GaMg4Pt5 (No. 123) was studied in DFT-r2SCAN, where its mean atomic volume equals 15 Å³ per atom.
Within BEEF-vdW, Bi2FLuO4 (No. 12) is found to have a mean atomic volume of 15 Å³ per atom.
CdHg2ZnS4 (Fmm2) was studied in SevenNet-0 (machine-learned potential), where its mean atomic volume equals 25 Å³ per atom.
Within MS-B86bl, CdIn2Pd9 (No. 164) is found to have a mean atomic volume of 16 Å³ per atom.